Simulation summary

compound & space group & theory & magnetic moment [μB/formula unit] \\
\hline
HgO6SrTi2 & P42mc & r²SCANh & 0.00 \\
GaSn3As5 & C222 & r²SCAN+rVV10 & 0.00 \\